Computed values

Ca2GaSi3 in Fmmm by r²SCAN -> gallium electric field gradient (Vzz) -0.41 ×10²¹ V/m², ηQ(Ga) 0.33, magnitude of e²qQ/h at the Ga site 1.71 MHz, highest Ga NQR frequency 0.869 MHz
As2Te2S in R-3m by r²SCAN+rVV10 -> arsenic electric field gradient (Vzz) 0.53 ×10²¹ V/m², ηQ(As) 0.00, magnitude of e²qQ/h at the As site 3.97 MHz, highest As NQR frequency 1.99 MHz, tellurium electric field gradient (Vzz) -7.08 ×10²¹ V/m², ηQ(Te) 0.00
Rb7AuO2I2 in Imm2 by r²SCAN+rVV10 -> oxygen electric field gradient (Vzz) 1.55 ×10²¹ V/m², ηQ(O) 0.45, magnitude of e²qQ/h at the O site 0.962 MHz, highest O NQR frequency 0.278 MHz, iodine electric field gradient (Vzz) -3.81 ×10²¹ V/m², ηQ(I) 0.77
Rh5PdPt6 in Immm by r²SCAN -> palladium electric field gradient (Vzz) -0.65 ×10²¹ V/m², ηQ(Pd) 0.69, magnitude of e²qQ/h at the Pd site 10.4 MHz, highest Pd NQR frequency 2.90 MHz
Th(SO4)(TeO3) in P21/c by r²SCAN -> sulfur electric field gradient (Vzz) 0.69 ×10²¹ V/m², ηQ(S) 0.89, magnitude of e²qQ/h at the S site 1.15 MHz, highest S NQR frequency 0.648 MHz
TiNi7 in Fm-3m by r²SCAN -> titanium electric field gradient (Vzz) 0.00 ×10²¹ V/m²
BaMgIn2Ga2 in P-3m1 by r²SCAN -> barium electric field gradient (Vzz) -2.03 ×10²¹ V/m², ηQ(Ba) 0.00, magnitude of e²qQ/h at the Ba site 11.6 MHz, highest Ba NQR frequency 5.81 MHz, magnesium electric field gradient (Vzz) 0.12 ×10²¹ V/m², ηQ(Mg) 0.00
Sr11AlSb9 in Iba2 by r²SCAN+rVV10 -> aluminum electric field gradient (Vzz) -0.86 ×10²¹ V/m², ηQ(Al) 1, magnitude of e²qQ/h at the Al site 3.06 MHz, highest Al NQR frequency 0.811 MHz
KVOF4 in P21/c by r²SCAN -> potassium electric field gradient (Vzz) -0.99 ×10²¹ V/m², ηQ(K) 0.32, magnitude of e²qQ/h at the K site 1.44 MHz, highest K NQR frequency 0.733 MHz, vanadium electric field gradient (Vzz) 1.73 ×10²¹ V/m², ηQ(V) 0.59
CsKLiBr3 in Cmcm by r²SCAN+rVV10 -> cesium electric field gradient (Vzz) 0.40 ×10²¹ V/m², ηQ(Cs) 0.32, magnitude of e²qQ/h at the Cs site 0.033 MHz, highest Cs NQR frequency 0.007 MHz, potassium electric field gradient (Vzz) -0.83 ×10²¹ V/m², ηQ(K) 0.52
BaCa3Pt in Pm-3m by r²SCAN -> barium electric field gradient (Vzz) 0.00 ×10²¹ V/m², platinum electric field gradient (Vzz) 0.00 ×10²¹ V/m²
Ni3CuSi6 in R-3m by r²SCAN -> copper electric field gradient (Vzz) -6.24 ×10²¹ V/m², ηQ(Cu) 0.00, magnitude of e²qQ/h at the Cu site 33.2 MHz, highest Cu NQR frequency 16.6 MHz
PbBi2Nb2O9 in Cmc21 by r²SCAN -> niobium electric field gradient (Vzz) 5.47 ×10²¹ V/m², ηQ(Nb) 0.69, magnitude of e²qQ/h at the Nb site 42.3 MHz, highest Nb NQR frequency 6.78 MHz
RbIr2F11 in Ibam by r²SCAN -> rubidium electric field gradient (Vzz) 1.56 ×10²¹ V/m², ηQ(Rb) 0.96, magnitude of e²qQ/h at the Rb site 5.04 MHz, highest Rb NQR frequency 2.88 MHz
Ca2TeO5 in C2/c by r²SCAN -> calcium electric field gradient (Vzz) -3.05 ×10²¹ V/m², ηQ(Ca) 0.94, magnitude of e²qQ/h at the Ca site 3.01 MHz, highest Ca NQR frequency 0.584 MHz, tellurium electric field gradient (Vzz) 23.2 ×10²¹ V/m², ηQ(Te) 0.08
VMo2Te6 in C2/m by r²SCAN+rVV10 -> vanadium electric field gradient (Vzz) -3.13 ×10²¹ V/m², ηQ(V) 0.99, magnitude of e²qQ/h at the V site 3.93 MHz, highest V NQR frequency 0.755 MHz, molybdenum electric field gradient (Vzz) -6.95 ×10²¹ V/m², ηQ(Mo) 0.89
RhF6 in Pnma by r²SCAN+rVV10 -> rhodium electric field gradient (Vzz) -0.146 ×10²¹ V/m², ηQ(Rh) 0.95
BaCuScSeS2 in Cmcm by r²SCAN -> barium electric field gradient (Vzz) -3.78 ×10²¹ V/m², ηQ(Ba) 0.16, magnitude of e²qQ/h at the Ba site 21.6 MHz, highest Ba NQR frequency 10.8 MHz, copper electric field gradient (Vzz) -1.61 ×10²¹ V/m², ηQ(Cu) 1
C14H12O2Se in C2/c by r²SCAN+rVV10 -> oxygen electric field gradient (Vzz) 15.6 ×10²¹ V/m², ηQ(O) 0.91, magnitude of e²qQ/h at the O site 9.63 MHz, highest O NQR frequency 2.58 MHz, selenium electric field gradient (Vzz) -40.3 ×10²¹ V/m², ηQ(Se) 0.98
Rh2ZnAl8 in C2/m by r²SCAN -> rhodium electric field gradient (Vzz) 2.16 ×10²¹ V/m², ηQ(Rh) 0.45, zinc electric field gradient (Vzz) 3.37 ×10²¹ V/m², ηQ(Zn) 0.33, magnitude of e²qQ/h at the Zn site 9.95 MHz, highest Zn NQR frequency 2.92 MHz
Zr2TiGa2 in Immm by r²SCAN -> zirconium electric field gradient (Vzz) -4.47 ×10²¹ V/m², ηQ(Zr) 0.96, magnitude of e²qQ/h at the Zr site 19.0 MHz, highest Zr NQR frequency 5.07 MHz, titanium electric field gradient (Vzz) -1.62 ×10²¹ V/m², ηQ(Ti) 0.61
KLiNp2Te4 in Cmcm by r²SCAN+rVV10 -> potassium electric field gradient (Vzz) 0.79 ×10²¹ V/m², ηQ(K) 0.43, magnitude of e²qQ/h at the K site 1.15 MHz, highest K NQR frequency 0.591 MHz, lithium electric field gradient (Vzz) -0.048 ×10²¹ V/m², ηQ(Li) 0.56
Zr2TiZn6 in P6/mmm by r²SCAN -> zirconium electric field gradient (Vzz) -12.1 ×10²¹ V/m², ηQ(Zr) 0.03, magnitude of e²qQ/h at the Zr site 51.3 MHz, highest Zr NQR frequency 15.4 MHz, titanium electric field gradient (Vzz) -5.37 ×10²¹ V/m², ηQ(Ti) 0.06
Zr6CuIn2 in P-62m by r²SCAN -> copper electric field gradient (Vzz) 5.85 ×10²¹ V/m², ηQ(Cu) 0.00, magnitude of e²qQ/h at the Cu site 31.1 MHz, highest Cu NQR frequency 15.6 MHz, indium electric field gradient (Vzz) 17.0 ×10²¹ V/m², ηQ(In) 0.00
KReH2Cl8 in P-1 by r²SCAN+rVV10 -> potassium electric field gradient (Vzz) -0.54 ×10²¹ V/m², ηQ(K) 0.80, magnitude of e²qQ/h at the K site 0.792 MHz, highest K NQR frequency 0.436 MHz, rhenium electric field gradient (Vzz) -17.5 ×10²¹ V/m², ηQ(Re) 0.16
Ti8NiAu3 in P4/mmm by r²SCAN -> nickel electric field gradient (Vzz) -2.02 ×10²¹ V/m², ηQ(Ni) 0.00, magnitude of e²qQ/h at the Ni site 7.91 MHz, highest Ni NQR frequency 3.95 MHz
Zr3Pt2AuZn3 in P-62m by r²SCAN -> zirconium electric field gradient (Vzz) 4.42 ×10²¹ V/m², ηQ(Zr) 0.48, magnitude of e²qQ/h at the Zr site 18.8 MHz, highest Zr NQR frequency 5.42 MHz, zinc electric field gradient (Vzz) 2.61 ×10²¹ V/m², ηQ(Zn) 0.84
InSb3Se6 in P21/m by r²SCAN+rVV10 -> indium electric field gradient (Vzz) -4.58 ×10²¹ V/m², ηQ(In) 0.58, magnitude of e²qQ/h at the In site 85.5 MHz, highest In NQR frequency 13.8 MHz
Sr2Pd3In6 in P-62m by r²SCAN -> strontium electric field gradient (Vzz) -0.79 ×10²¹ V/m², ηQ(Sr) 0.00, magnitude of e²qQ/h at the Sr site 5.82 MHz, highest Sr NQR frequency 0.970 MHz, palladium electric field gradient (Vzz) 4.88 ×10²¹ V/m², ηQ(Pd) 0.12
MgRhZn4 in Pmma by r²SCAN -> magnesium electric field gradient (Vzz) -1.01 ×10²¹ V/m², ηQ(Mg) 0.56, magnitude of e²qQ/h at the Mg site 4.87 MHz, highest Mg NQR frequency 1.38 MHz, rhodium electric field gradient (Vzz) 2.18 ×10²¹ V/m², ηQ(Rh) 0.03
SrMnCuAs2 in I-4m2 by r²SCAN -> strontium electric field gradient (Vzz) 0.40 ×10²¹ V/m², ηQ(Sr) 0.00, magnitude of e²qQ/h at the Sr site 2.95 MHz, highest Sr NQR frequency 0.492 MHz, manganese electric field gradient (Vzz) 1.84 ×10²¹ V/m², ηQ(Mn) 0.00
Rb2HfBr4F2 in C2/m by r²SCAN+rVV10 -> fluorine electric field gradient (Vzz) 2.12 ×10²¹ V/m², ηQ(F) 0.51